First-principles data

Crystal	Space group	Functional	Remark	Result
BaSrBi2O6	P21	HSE06 + SOC	-	ratio of electrical conductivity to relaxation time at 600 K without doping 0.00049 ×10¹⁸ per Ω m s; ratio of electrical conductivity to relaxation time at 900 K without doping 0.023 ×10¹⁸ per Ω m s
BaAgSeF	P4/nmm, #129	r²SCAN + SOC	-	ratio of electrical conductivity to relaxation time at 900 K without doping 0.00017 ×10¹⁸ per Ω m s
changchengite (BiIrS)	-	r²SCAN + SOC	The undoped crystal's own electrons and holes change the coefficient by 10 μV/K or more up to 10¹⁹ per cm³ at 900 K, and the second set's often at heavier doping and lower temperature too. Those values hang on the gap, and on giving electrons and holes the same relaxation time. r2SCAN usually makes a gap too narrow. HSE06 gives these bands a gap of 1.20 eV	ratio of electrical conductivity to relaxation time at 600 K without doping 0.0069 ×10¹⁸ per Ω m s; ratio of electrical conductivity to relaxation time at 900 K without doping 0.16 ×10¹⁸ per Ω m s
In2TeSe2	C2/m	HSE06 + SOC	-	σ/τ in the direction of maximum conductivity at zero doping and T = 600 K 0.0020 ×10¹⁸ per Ω m s; σ/τ in the direction of maximum conductivity at zero doping and T = 900 K 0.070 ×10¹⁸ per Ω m s; second-highest principal conductivity over scattering time at 600 K without doping 0.00056 ×10¹⁸ per Ω m s; second-highest principal conductivity over scattering time at 900 K without doping 0.018 ×10¹⁸ per Ω m s; undoped conductivity-to-relaxation-time ratio in the third most conductive principal direction at 600 K 0.00051 ×10¹⁸ per Ω m s; undoped conductivity-to-relaxation-time ratio in the third most conductive principal direction at 900 K 0.016 ×10¹⁸ per Ω m s
YMgTl	P-62m, #189	r²SCAN + SOC	The undoped crystal's own electrons and holes change the coefficient by 10 μV/K or more up to 10²⁰ per cm³ at 300 K, up to 10²⁰ at 600 K and up to 10²¹ at 900 K, and the second set's often at heavier doping and lower temperature too. Those values, of which some even have their sign reversed, hang on the overlap, and on giving electrons and holes the same relaxation time. r2SCAN can close a real gap. HSE06 gives these bands no gap	intrinsic a-axis conductivity normalised by the relaxation time τ at 300 K 18 ×10¹⁸ per Ω m s; intrinsic a-axis conductivity normalised by the relaxation time τ at 600 K 20 ×10¹⁸ per Ω m s; intrinsic a-axis conductivity normalised by the relaxation time τ at 900 K 24 ×10¹⁸ per Ω m s; intrinsic c-axis conductivity normalised by the relaxation time τ at 300 K 49 ×10¹⁸ per Ω m s; intrinsic c-axis conductivity normalised by the relaxation time τ at 600 K 52 ×10¹⁸ per Ω m s; intrinsic c-axis conductivity normalised by the relaxation time τ at 900 K 60 ×10¹⁸ per Ω m s
β-AuSe	C2/m	HSE06 + SOC	-	σ/τ in the direction of maximum conductivity at zero doping and T = 300 K 0.26 ×10¹⁸ per Ω m s; σ/τ in the direction of maximum conductivity at zero doping and T = 600 K 2.8 ×10¹⁸ per Ω m s; σ/τ in the direction of maximum conductivity at zero doping and T = 900 K 7.9 ×10¹⁸ per Ω m s; second-highest principal conductivity over scattering time at 300 K without doping 0.20 ×10¹⁸ per Ω m s; second-highest principal conductivity over scattering time at 600 K without doping 2.3 ×10¹⁸ per Ω m s; second-highest principal conductivity over scattering time at 900 K without doping 6.6 ×10¹⁸ per Ω m s
Ag2HgSnSeS3	Cm	r²SCAN + SOC	The undoped crystal's own electrons and holes change the coefficient by 10 μV/K or more up to 10¹⁸ per cm³ at 300 K, up to 10¹⁹ at 600 K and up to 10²⁰ at 900 K, and the second set's often at heavier doping and lower temperature too. Those values, of which some even have their sign reversed, hang on the gap, and on giving electrons and holes the same relaxation time. r2SCAN usually makes a gap too narrow. HSE06 gives these bands a gap of 0.83 eV	undoped conductivity-to-relaxation-time ratio in the third most conductive principal direction at 300 K 0.017 ×10¹⁸ per Ω m s; undoped conductivity-to-relaxation-time ratio in the third most conductive principal direction at 600 K 0.39 ×10¹⁸ per Ω m s; undoped conductivity-to-relaxation-time ratio in the third most conductive principal direction at 900 K 1.4 ×10¹⁸ per Ω m s
Sb2S3	P2_1/m, #11	r²SCAN + SOC	The undoped crystal's own electrons and holes change the coefficient by 10 μV/K or more up to 10¹⁸ per cm³ at 900 K, and the second set's often at heavier doping and lower temperature too. Those values hang on the gap, and on giving electrons and holes the same relaxation time. r2SCAN usually makes a gap too narrow	ratio of electrical conductivity to relaxation time at 600 K without doping 0.00033 ×10¹⁸ per Ω m s; ratio of electrical conductivity to relaxation time at 900 K without doping 0.020 ×10¹⁸ per Ω m s
BaAs2	Pc, #7	r²SCAN + SOC	The undoped crystal's own electrons and holes change the coefficient by 10 μV/K or more up to 10¹⁹ per cm³ at 600 K and up to 10²⁰ at 900 K, and the second set's often at heavier doping and lower temperature too. Those values, of which some even have their sign reversed, hang on the gap, and on giving electrons and holes the same relaxation time. r2SCAN usually makes a gap too narrow. HSE06 gives these bands a gap of 0.82 eV	σ/τ in the direction of maximum conductivity at zero doping and T = 300 K 0.00015 ×10¹⁸ per Ω m s; σ/τ in the direction of maximum conductivity at zero doping and T = 600 K 0.069 ×10¹⁸ per Ω m s; σ/τ in the direction of maximum conductivity at zero doping and T = 900 K 0.66 ×10¹⁸ per Ω m s; second-highest principal conductivity over scattering time at 300 K without doping 0.00010 ×10¹⁸ per Ω m s; second-highest principal conductivity over scattering time at 600 K without doping 0.036 ×10¹⁸ per Ω m s; second-highest principal conductivity over scattering time at 900 K without doping 0.30 ×10¹⁸ per Ω m s
V3Zn2N	P4_132, #213	r²SCAN + SOC	The undoped crystal's own electrons and holes change the coefficient by 10 μV/K or more up to 10²¹ per cm³ at 300 K, up to 10²¹ at 600 K and up to 10²¹ at 900 K, and the second set's often at heavier doping and lower temperature too. Those values, of which some even have their sign reversed, hang on the overlap, and on giving electrons and holes the same relaxation time. r2SCAN can close a real gap. HSE06 gives these bands no gap	ratio of electrical conductivity to relaxation time at 300 K without doping 42 ×10¹⁸ per Ω m s; ratio of electrical conductivity to relaxation time at 600 K without doping 49 ×10¹⁸ per Ω m s; ratio of electrical conductivity to relaxation time at 900 K without doping 56 ×10¹⁸ per Ω m s
Ag2In2SiSe6	Cc, #9	HSE06 + SOC	-	σ/τ in the direction of maximum conductivity at zero doping and T = 900 K 0.0010 ×10¹⁸ per Ω m s; second-highest principal conductivity over scattering time at 900 K without doping 0.00095 ×10¹⁸ per Ω m s; undoped conductivity-to-relaxation-time ratio in the third most conductive principal direction at 900 K 0.00092 ×10¹⁸ per Ω m s
Ag2GeTe2S	Cmc21	r²SCAN + SOC	The undoped crystal's own electrons and holes change the coefficient by 10 μV/K or more up to 10¹⁸ per cm³ at 300 K, up to 10¹⁹ at 600 K and up to 10²⁰ at 900 K, and the second set's often at heavier doping and lower temperature too. Those values, of which some even have their sign reversed, hang on the gap, and on giving electrons and holes the same relaxation time. r2SCAN usually makes a gap too narrow. HSE06 gives these bands a gap of 0.62 eV	ratio of electrical conductivity to relaxation time at 300 K without doping 0.028 ×10¹⁸ per Ω m s; ratio of electrical conductivity to relaxation time at 600 K without doping 0.45 ×10¹⁸ per Ω m s; ratio of electrical conductivity to relaxation time at 900 K without doping 1.4 ×10¹⁸ per Ω m s
SrNiTeO6	P312	r²SCAN+U + SOC	The holes are so heavy that they may hop rather than move in bands, which the calculation assumes	ratio of electrical conductivity to relaxation time at 900 K without doping 7.8e-05 ×10¹⁸ per Ω m s
AsSeS	P2_1, #4	HSE06 + SOC	-	σ/τ in the direction of maximum conductivity at zero doping and T = 900 K 0.00013 ×10¹⁸ per Ω m s; second-highest principal conductivity over scattering time at 900 K without doping 5.2e-05 ×10¹⁸ per Ω m s; undoped conductivity-to-relaxation-time ratio in the third most conductive principal direction at 900 K 3.8e-05 ×10¹⁸ per Ω m s
As2Se2S	C2/m, #12	HSE06 + SOC	-	ratio of electrical conductivity to relaxation time at 600 K without doping 0.00029 ×10¹⁸ per Ω m s; ratio of electrical conductivity to relaxation time at 900 K without doping 0.017 ×10¹⁸ per Ω m s
Bi4O4Se3	Amm2	r²SCAN + SOC	The undoped crystal's own electrons and holes change the coefficient by 10 μV/K or more up to 10¹⁹ per cm³ at 600 K and up to 10¹⁹ at 900 K, and the second set's often at heavier doping and lower temperature too. Those values hang on the gap, and on giving electrons and holes the same relaxation time. r2SCAN usually makes a gap too narrow. HSE06 gives these bands a gap of 0.71 eV	intrinsic a-axis conductivity normalised by the relaxation time τ at 300 K 0.0012 ×10¹⁸ per Ω m s; intrinsic a-axis conductivity normalised by the relaxation time τ at 600 K 0.12 ×10¹⁸ per Ω m s; intrinsic a-axis conductivity normalised by the relaxation time τ at 900 K 0.69 ×10¹⁸ per Ω m s; undoped electrical conductivity over relaxation time along the b axis at 300 K 0.0025 ×10¹⁸ per Ω m s; undoped electrical conductivity over relaxation time along the b axis at 600 K 0.27 ×10¹⁸ per Ω m s; undoped electrical conductivity over relaxation time along the b axis at 900 K 1.6 ×10¹⁸ per Ω m s
BaYCuSeS2	Cmcm	HSE06 + SOC	-	ratio of electrical conductivity to relaxation time at 900 K without doping 2.6e-05 ×10¹⁸ per Ω m s
Cd4ZnO5	I4, #79	HSE06 + SOC	-	intrinsic a-axis conductivity normalised by the relaxation time τ at 600 K 0.00049 ×10¹⁸ per Ω m s; intrinsic a-axis conductivity normalised by the relaxation time τ at 900 K 0.027 ×10¹⁸ per Ω m s; intrinsic c-axis conductivity normalised by the relaxation time τ at 600 K 0.00049 ×10¹⁸ per Ω m s; intrinsic c-axis conductivity normalised by the relaxation time τ at 900 K 0.028 ×10¹⁸ per Ω m s
BiSeI	Pnma, #62	HSE06 + SOC	-	ratio of electrical conductivity to relaxation time at 900 K without doping 0.0028 ×10¹⁸ per Ω m s
Au3AsS3	R3c, #161	r²SCAN + SOC	-	intrinsic a-axis conductivity normalised by the relaxation time τ at 900 K 0.00023 ×10¹⁸ per Ω m s; intrinsic c-axis conductivity normalised by the relaxation time τ at 900 K 0.00024 ×10¹⁸ per Ω m s
BaAg2SnSe4	I222, #23	r²SCAN + SOC	The undoped crystal's own electrons and holes change the coefficient by 10 μV/K or more up to 10¹⁸ per cm³ at 600 K and up to 10¹⁹ at 900 K, and the second set's often at heavier doping and lower temperature too. Those values hang on the gap, and on giving electrons and holes the same relaxation time. r2SCAN usually makes a gap too narrow. HSE06 gives these bands a gap of 0.88 eV	intrinsic a-axis conductivity normalised by the relaxation time τ at 300 K 0.00031 ×10¹⁸ per Ω m s; intrinsic a-axis conductivity normalised by the relaxation time τ at 600 K 0.052 ×10¹⁸ per Ω m s; intrinsic a-axis conductivity normalised by the relaxation time τ at 900 K 0.37 ×10¹⁸ per Ω m s; undoped electrical conductivity over relaxation time along the b axis at 300 K 0.00026 ×10¹⁸ per Ω m s; undoped electrical conductivity over relaxation time along the b axis at 600 K 0.044 ×10¹⁸ per Ω m s; undoped electrical conductivity over relaxation time along the b axis at 900 K 0.32 ×10¹⁸ per Ω m s
BaSrMgAs2	Cmc2_1, #36	HSE06 + SOC	-	ratio of electrical conductivity to relaxation time at 900 K without doping 0.00069 ×10¹⁸ per Ω m s
CdZn2O3	Cc, #9	r²SCAN + SOC	The undoped crystal's own electrons and holes change the coefficient by 10 μV/K or more up to 10¹⁸ per cm³ at 600 K and up to 10¹⁹ at 900 K, and the second set's often at heavier doping and lower temperature too. Those values, of which some even have their sign reversed, hang on the gap, and on giving electrons and holes the same relaxation time. r2SCAN usually makes a gap too narrow. HSE06 gives these bands a gap of 1.72 eV	ratio of electrical conductivity to relaxation time at 300 K without doping 4.7e-05 ×10¹⁸ per Ω m s; ratio of electrical conductivity to relaxation time at 600 K without doping 0.032 ×10¹⁸ per Ω m s; ratio of electrical conductivity to relaxation time at 900 K without doping 0.35 ×10¹⁸ per Ω m s
Pt2SeS	P-4m2, #115	r²SCAN + SOC	The undoped crystal's own electrons and holes change the coefficient by 10 μV/K or more up to 10¹⁹ per cm³ at 600 K and up to 10²⁰ at 900 K, and the second set's often at heavier doping and lower temperature too. Those values hang on the gap, and on giving electrons and holes the same relaxation time. r2SCAN usually makes a gap too narrow. HSE06 gives these bands a gap of 1.38 eV	ratio of electrical conductivity to relaxation time at 300 K without doping 0.00029 ×10¹⁸ per Ω m s; ratio of electrical conductivity to relaxation time at 600 K without doping 0.077 ×10¹⁸ per Ω m s; ratio of electrical conductivity to relaxation time at 900 K without doping 0.72 ×10¹⁸ per Ω m s